Computed values

| crystal | space group | case | functional | remark | result |
|---|---|---|---|---|---|
| NaNd3GeS7 | P63 | - | r²SCAN | - | Ge–S nearest-neighbor distance 2.18 Å; Na–S nearest-neighbor distance 2.74 Å; Nd–S nearest-neighbor distance 2.88 Å |
| KAg11V4O16 | Pbca | - | r2SCANh | - | heat of formation -1.36 eV per atom |
| Co5Ga3 | Cmmm | - | r²SCAN | - | RMS atomic displacement (Co, a axis, 298 K) 0.069 Å; rms vibrational amplitude of Co in the b direction at 298 K 0.069 Å; rms displacement of Co along c at 298 K 0.068 Å; RMS atomic displacement (Ga, a axis, 298 K) 0.067 Å; rms vibrational amplitude of Ga in the b direction at 298 K 0.067 Å; rms displacement of Ga along c at 298 K 0.068 Å |
| Sc3Si5 | P-62m | - | MS0 | - | DOS within ~0.2 eV of E_F 0.356 states/eV per atom |
| SrIrPdSi2 | I-4m2 | - | r²SCAN | - | Sr 4d PDOS at E_F (states/eV/Sr atom) 0.41; Ir 5d PDOS at E_F (states/eV/Ir atom) 0.82; Pd 4d PDOS at E_F (states/eV/Pd atom) 0.45; Si 3p PDOS at E_F (states/eV/Si atom) 0.40 |
| YB3O6 (yttrium metaborate) | Pca21 | - | r²SCAN | - | Y 4d electron count per atom (filled states) 1.1; mean energy of the filled yttrium 4d states measured from the valence band edge -2.68 eV; B 2p electron count per atom (filled states) 1.1; mean energy of the filled boron 2p states measured from the valence band edge -5.67 eV; O 2p electron count per atom (filled states) 4.9; mean energy of the filled oxygen 2p states measured from the valence band edge -3.16 eV |
| GeF3 | R-3 | - | r²SCAN | - | elastic shear modulus 16.3 GPa; modulus of elasticity in tension 38.7 GPa; Poisson coefficient 0.19; density ρ 3.96 g cm⁻³; bulk modulus (K) 18.2 GPa; universal anisotropy index A^U 6.9 |
| LiYMo2O8 (lithium yttrium molybdate) | P-1 | - | r²SCAN | - | high-frequency dielectric constant ε_∞ 3.70; phonon contribution to the static permittivity 8.30; index of refraction 1.92; birefringence Δn 0.108; electronic zero-frequency reflectivity R(0) 0.100; electronic polarizability α_e 17.6 Å³ per formula unit |
| ML ZrS2 supported on TaN(100) | - | - | r2SCAN+rVV10 with HSE06 band edges | the sheet didn't stay whole; this method failed a lab check: a barrier's change between two contacts, against spectra | φ_Bn 0.362 eV; φ_Bp 1.62 eV |
| TiNb2TaC4 | Pmmm | - | PBEsol | - | room-temperature resistivity 16.5 μΩ·cm |
| CsSbF6 | R-3m | 121Sb Mössbauer spectrum | r²SCAN | - | δ_IS (Sb, rel. to InSb) 9.98 mm/s; antimony nuclear quadrupole coupling e²Qq 0.62 mm/s; V_zz(Sb) -1.41 ×10²¹ V/m²; EFG asymmetry parameter η at the Sb site 0.00 |
| C9H9N3O5 | P21 | - | r2SCAN+rVV10 | - | electron effective mass m* 15.00 m_e |